{"compound": "ordered Ba1.5Sr0.5ZnWO6", "space_group": "R3m, No. 160", "system": "T = 300 K", "method": "DFT-r2SCAN", "C_V/V [MJ/(m³ K)]": 2.56, "force from third-order IFCs as % of that from second-order IFCs at classical thermal displacements": 16}
{"compound": "O13P3Sr5", "space_group": "P63/m, No. 176", "system": "T = 300 K", "method": "DFT-r2SCAN", "C_V/V [MJ/(m³ K)]": 2.07}